## NiInF6 (P-1)
r2SCAN+U and HSE06 results
static dielectric constant: 6

## Zr4Ag4AlGa3 (Imm2)
r2SCAN+SOC results
remark: doubtful: it includes the strain energy of another functional's geometry
formation energy: -0.4 eV/atom

## AgSbH5F (I4mm)
DFT-HSE06 results
density of states within about 0.4 eV of the Fermi level: 0.053 states/eV per atom

## Ag2MnTi2S6 (P-31m)
r2SCAN shifted to the HSE06 gap results
calculated onset above band gap: 0.28 eV
onset of direct absorption at 10 per μm: 1.30 eV
direct absorption at 589 nm: 29 per μm
efficiency of an ideal solar cell 0.5 μm thick by direct absorption: 23.2 %

## C14H14MnN2O5S2 (C2/c)
DFT-HSE06 results
calculated band gap: 3.3 eV

## PtGeS3 (C2/m)
r2SCAN+rVV10 results
band centre from the valence band top (filled shells, S 3p): -3.50 eV

## Ni20Al3B6 (Fm-3m)
DFT-r2SCAN results
states at the Fermi level per eV per atom of its element (Ni 3d): 0.50
states at the Fermi level per eV per atom of its element (Al 3p): 0.21
states at the Fermi level per eV per atom of its element (B 2p): 0.19

## Zn7S4TeSe2 (Cm)
Stillinger-Weber (force field) results
remark: without LO-TO splitting
highest zone-center phonon: 445 cm-1

## La2Au3Si (Fmmm)
DFT-r2SCAN results
states at the Fermi level: 0.56 per eV per atom

## Ni2AlB2 (Cmmm)
DFT-r2SCAN results
density of states within about 0.2 eV of the Fermi level: 0.225 states/eV per atom

## Mn3Pt (P63/mmc), on the lattice of Mn3Pb
PBEsol+DMFT results
largest lasting moment of a d shell in the paramagnet: 4.028 μB
largest instantaneous moment of a d shell: 4.099 μB

## Ti5Ta2Al2 (C2/m)
DFT-r2SCAN results
states at the Fermi level: 0.75 per eV per atom

## strontium fluoroberyllate (P21/c)
DFT-HSE06 results
calculated band gap: 10.0 eV

## D019 Fe3Ge (P63/mmc), -3.6% biaxial strain in the (0001) plane, other dimensions held
DFT-PBEsol results
mean distance to the nearest neighbour: 2.415 Å
shortest distance from Ge to its first shell of neighbours: 2.438 Å
longest distance from Ge to its first shell of neighbours: 2.515 Å

## Tl4Dy3BiS8 (R-3m)
r2SCAN+rVV10 results
electron mass (in the ab plane): 0.44 m_e
electron mass (along c): 0.35 m_e

## Rb3SiF7 (P4/mbm)
DFT-r2SCAN results
elastic constant (C11): 39.2 GPa
elastic constant (C12): 28.3 GPa
elastic constant (C13): 23.0 GPa
elastic constant (C33): 63.6 GPa
elastic constant (C44): 21.3 GPa
elastic constant (C66): 21.0 GPa